DFT results

When Pb4Sn2Se5Te (P3m1) is calculated with OFR2 (remark: doubtful: it includes the strain energy of another functional's geometry), the energy of formation is -0.53 eV per atom.
When Pb2SnS3 (Immm) (started as Imm2) is calculated with DFT-r2SCAN, the energy of formation is -0.59 eV per atom.
We ran rev-vdW-DF2 on As2Te5 (Fdd2) (remark: doubtful: it includes the strain energy of another functional's geometry) and found that its energy of formation is 0.17 eV per atom.
We ran vdW-DF2 on LaPt2Zn2 (I4/mmm) and found that its energy of formation is -0.98 eV per atom.
When Ca2ScAgTe4 (P2/m) is calculated with DFT (LDA) (remark: doubtful: it includes the strain energy of another functional's geometry), the energy of formation is -1.12 eV per atom.
We ran DFT-r2SCAN on ZrV2Pd9 (R-3m) and found that its energy of formation is -0.46 eV per atom.
When Pt2CuZn (Cmmm) is calculated with PET-OMat-S (machine-learned potential), the energy of formation is -0.37 eV per atom.
We ran DFT-r2SCAN on Hf3Ge (I-4) and found that its energy of formation is -0.52 eV per atom.